DFT results

* Ag3IrF7 [Cm]: DFT (r2SCAN) saturation magnetization 0.073 T